First-principles data

Compound	Symmetry	System	Method	Remark	Result
m-zirconium dioxide	-	defect pair of niobium incorporated on the zirconium sublattice and scandium incorporated on the zirconium sublattice	hybrid DFT (HSE06)	-	association energy (Nb_{Zr}⁺ + Sc_{Zr}⁰ -> (Nb_{Zr}–Sc_{Zr})⁺, positive if bound) 0.10 eV; association energy (Nb_{Zr}⁺ + Sc_{Zr}⁻ -> (Nb_{Zr}–Sc_{Zr})⁰, positive if bound) 0.27 eV; association energy (Nb_{Zr}⁰ + Sc_{Zr}⁻ -> (Nb_{Zr}–Sc_{Zr})⁻, positive if bound) 0.04 eV; association energy (Nb_{Zr}⁻ + Sc_{Zr}⁻ -> (Nb_{Zr}–Sc_{Zr})²⁻, positive if bound) -0.15 eV
sinoite (disilicon dinitride oxide)	-	defect pair of carbon incorporated on the nitrogen sublattice and a missing nitrogen atom	PBE0	C_N–v_N(+1) can rearrange into a lower defect; C_N–v_N can rearrange into a lower defect; v_N can rearrange into a lower defect	association energy (C_{N}⁰ + v_{N}⁺ -> (C_{N}–v_{N})⁺, positive if bound) 0.22 eV
4H-SiC	P63mc	vacancy of Si next to interstitial H	DFT (r2SCAN)	v_Si–H_i can rearrange into a lower defect; v_Si can rearrange into a lower defect	association energy (v_{Si}⁻ + H_{i}⁺ -> (v_{Si}–H_{i})⁰, positive if bound) 3.88 eV; association energy (v_{Si}⁰ + H_{i}⁻ -> (v_{Si}–H_{i})⁻, positive if bound) 4.62 eV; association energy (v_{Si}⁻ + H_{i}⁻ -> (v_{Si}–H_{i})²⁻, positive if bound) 3.63 eV; association energy (v_{Si}²⁻ + H_{i}⁻ -> (v_{Si}–H_{i})³⁻, positive if bound) 3.39 eV
monoclinic HfO2	P21/c	W on Hf's site next to a vacancy of Hf	PBE0	W_Hf–v_Hf(-4) may not be converged; W_Hf–v_Hf can rearrange into a lower defect; v_Hf(-4) may not be converged	association energy (W_{Hf}⁰ + v_{Hf}⁴⁻ -> (W_{Hf}–v_{Hf})⁴⁻, positive if bound) 0.19 eV
wurtzite gallium nitride	-	defect pair of zinc incorporated on the gallium sublattice and an interstitial fluorine atom	DFT (r2SCAN)	Zn_Ga–F_i can rearrange into a lower defect; F_i can rearrange into a lower defect	association energy (Zn_{Ga}⁻ + F_{i}⁺ -> (Zn_{Ga}–F_{i})⁰, positive if bound) 0.98 eV; association energy (Zn_{Ga}⁻ + F_{i}⁰ -> (Zn_{Ga}–F_{i})⁻, positive if bound) 0.42 eV; association energy (Zn_{Ga}⁻ + F_{i}⁻ -> (Zn_{Ga}–F_{i})²⁻, positive if bound) -0.37 eV
beta-Ga2O3	C2/m	C on O's site next to Fe on Ga's site	DFT (r2SCAN)	the host may rearrange around C_O–Fe_Ga(+6); C_O–Fe_Ga(+6) may not be converged; C_O(+5) may not be converged	association energy (C_{O}⁵⁺ + Fe_{Ga}⁺ -> (C_{O}–Fe_{Ga})⁶⁺, positive if bound) 1.35 eV
zinc-blende GaAs	F-43m	Ga on As's site next to Te on As's site	hybrid DFT (HSE06)	-	association energy (E_F at the VBM, positive if bound) -0.01 eV; association energy (E_F at midgap, positive if bound) 0.54 eV; association energy (E_F at the CBM, positive if bound) 0.58 eV; association energy (neutral pair from neutral constituents, positive if bound) 1.30 eV
diamond cubic Si	Fd-3m	Zn on Si's site next to interstitial Na	DFT (r2SCAN)	-	association energy (Zn_{Si}⁻ + Na_{i}⁺ -> (Zn_{Si}–Na_{i})⁰, positive if bound) 0.81 eV; association energy (Zn_{Si}²⁻ + Na_{i}⁺ -> (Zn_{Si}–Na_{i})⁻, positive if bound) 1.12 eV
hexagonal lanthana	P-3m1	defect pair of nitrogen incorporated on the oxygen sublattice and silicon incorporated on the lanthanum sublattice	hybrid DFT (HSE06)	N_O–Si_La(+6) may not be converged; the host may rearrange around N_O(+7); N_O(+7) may not be converged	association energy (Fermi level at the host's own trapped hole's level, positive if bound) 0.29 eV
tetragonal rutile tin dioxide	-	defect pair of zinc incorporated on the tin sublattice and an interstitial hydrogen atom	PBE0	-	association energy (Zn_{Sn}⁻ + H_{i}⁺ -> (Zn_{Sn}–H_{i})⁰, positive if bound) 1.12 eV; association energy (Zn_{Sn}²⁻ + H_{i}⁺ -> (Zn_{Sn}–H_{i})⁻, positive if bound) 1.37 eV
zinc-blende boron nitride	-	defect pair of oxygen incorporated on the nitrogen sublattice and a missing nitrogen atom	hybrid DFT (HSE06)	O_N–v_N can rearrange into a lower defect; v_N can rearrange into a lower defect	association energy (O_{N}⁺ + v_{N}⁺ -> (O_{N}–v_{N})²⁺, positive if bound) -0.73 eV; association energy (O_{N}⁺ + v_{N}⁻ -> (O_{N}–v_{N})⁰, positive if bound) 2.56 eV
c-indium(III) oxide	-	defect pair of magnesium incorporated on the indium sublattice and zinc incorporated on the indium sublattice	PBE0	-	association energy (Mg_{In}⁰ + Zn_{In}⁰ -> (Mg_{In}–Zn_{In})⁰, positive if bound) 1.53 eV; association energy (Mg_{In}⁻ + Zn_{In}⁻ -> (Mg_{In}–Zn_{In})²⁻, positive if bound) -0.37 eV
zinc-blende indium phosphide	F-43m	defect pair of magnesium incorporated on the indium sublattice and a missing indium atom	hybrid DFT (HSE06)	Mg_In–v_In(0) can rearrange into a lower defect; the host may rearrange around Mg_In–v_In(0); Mg_In–v_In can rearrange into a lower defect; v_In(0) can rearrange into a lower defect; the host may rearrange around v_In(0); v_In can rearrange into a lower defect	association energy (Mg_{In}⁻ + v_{In}⁰ + h⁺ -> (Mg_{In}–v_{In})⁰, positive if bound) 1.87 eV